First-principles data

When monoclinic C5Nb6 (space group C2/m, no. 12) is calculated with vdW-DF3-opt2, the volume of the unit cell is 266.9 Å³ and the number of formula units Z is 2.
We ran PET-OMAD-S (machine-learned potential) on Mg3CdTe4 (space group Cm) and found that its volume of the conventional unit cell is 537.1 Å³ and its number of formula units Z is 2.
When CuO2 (space group Pnnm) is calculated with r²SCAN+U, the unit cell volume is 59.16 Å³ and the number of formula units Z is 2.
We ran r2SCAN meta-GGA on Al8La3Sr (space group P-4m2, no. 115) and found that its unit cell volume (Z = 1) is 271.4 Å³.
When Ba2SiO4 (space group P21/m) is calculated with DFT (PBEsol), the unit cell volume is 242.5 Å³, the number of atoms in the cell is 14 and the volume per atom is 17.32 Å³.
When In2VCS (space group P-6m2) is calculated with BLYP, the unit cell volume (5 atoms) is 106.4 Å³ and the volume per atom is 21.28 Å³.
We ran AM05 on CaSnTl2 (space group P4/mmm, no. 123) and found that its unit cell volume (4 atoms) is 109.2 Å³.
When CoNi2Ru (space group R3m, no. 160) is calculated with MACE-MPA-0 (machine-learned potential), the conventional cell volume (hexagonal axes, Z = 6) is 285.2 Å³.
When ordered Sn0.5Ge0.5 (space group F-43m, no. 216) is calculated with GFN1-xTB (tight binding), the unit cell volume (8 atoms) is 226.2 Å³.
We ran r2SCAN meta-GGA on ordered TiTa0.5Nb0.5NiAl5 (space group I4/mmm, no. 139) and found that its unit-cell volume is 484.7 Å³ and its number of atoms in the cell is 32.
When KLaSi (space group P2_1/m, no. 11) is calculated with r2SCAN meta-GGA, the volume of the unit cell (24 atoms) is 1018 Å³.
When monoclinic HfO2 (space group P21/c) is calculated with DFT (PBEsol), the cell volume V (12 atoms) is 135.4 Å³.
When Co3Mn4Ni (space group Im-3m, no. 229) is calculated with HSE06 hybrid DFT, the volume of the unit cell is 206.5 Å³, the number of atoms in the cell is 16 and the volume per atom is 12.91 Å³.
We ran DFT-LDA on Ga2Se2Te (space group R3m, no. 160) and found that its unit cell volume (hexagonal axes) is 336.3 Å³, its number of atoms in the cell is 15 and its volume per atom is 22.42 Å³.
We ran DFT (PBEsol) on orthorhombic zinc germanium nitride and found that its conventional cell volume is 185.0 Å³, its number of atoms in the cell is 16 and its volume per atom is 11.56 Å³.
When Mg3Si2Y4 (space group Amm2, no. 38) is calculated with r2SCAN meta-GGA, the cell volume is 456.7 Å³, the number of formula units Z is 2 and the volume per atom is 25.37 Å³.
We ran DFT (PBEsol) on silver selenate (space group Fddd, no. 70) and found that its cell volume is 813.4 Å³ and its number of formula units Z is 8.
We ran PET-OMAD-S (machine-learned potential) on L12 Au3Pt and found that its unit cell volume (Z = 1) is 65.48 Å³ and its volume per atom is 16.37 Å³.
We ran r²SCAN+rVV10 on CsF6FePd (space group Imma, no. 74) and found that its unit cell volume (36 atoms) is 589.3 Å³ and its volume per atom is 16.37 Å³.
We ran r2SCAN meta-GGA on MgHg2F6 (space group P-31m) and found that its conventional cell volume is 125.1 Å³ and its number of atoms in the cell is 9.
We ran Stillinger-Weber (force field) on ordered Cd0.25Zn0.75S0.5Te0.5 (space group R3m, no. 160) and found that its volume of the conventional unit cell (hexagonal axes) is 599.8 Å³ and its number of atoms in the cell is 24.
When LiMn2F6 (space group Pc) is calculated with r²SCAN+U, the unit cell volume is 208.4 Å³ and the number of formula units Z is 2.
We ran r2SCAN meta-GGA on NbTa2W5 (space group I4/mmm, no. 139) and found that its unit cell volume is 264.6 Å³ and its number of formula units Z is 2.
We ran DFT (PBEsol) on Ag3FrS2 (space group P-3m1, no. 164) and found that its conventional cell volume (Z = 1) is 185.7 Å³ and its volume per atom is 30.95 Å³.
We ran DFT (PBEsol) on ordered PbS0.25Se0.5Te0.25 (space group Pmm2, no. 25) and found that its volume of the conventional unit cell (8 atoms) is 232.9 Å³.
We ran DFT (PBE) on SnSiO4 (space group P2) and found that its volume of the unit cell is 296.8 Å³ and its number of formula units Z is 3.
When Zn4SbP3I4 (space group Cm) is calculated with PBEsol+D3, the cell volume V is 662.1 Å³ and the number of formula units Z is 2.
We ran r2SCAN meta-GGA on CN2TiV2 (space group P3m1, no. 156) and found that its volume of the unit cell (Z = 1) is 55.09 Å³.
We ran SevenNet-0 (machine-learned potential) on yttria (space group P2_1/m, no. 11) and found that its unit cell volume (20 atoms) is 282.1 Å³.
When AgCl6Cs2Sc (space group Fm-3m, no. 225) is calculated with MACE-MPA-0 (machine-learned potential), the unit cell volume (Z = 4) is 1197 Å³ and the volume per atom is 29.93 Å³.
We ran r2SCAN meta-GGA on Au2Gd2Lu (space group P4/mbm, no. 127) and found that its unit cell volume (Z = 2) is 253.4 Å³ and its volume per atom is 25.34 Å³.
We ran r²SCAN+rVV10 on GeSc3Se2 (space group Fddd, no. 70) and found that its cell volume V is 1965 Å³ and its number of atoms in the cell is 96.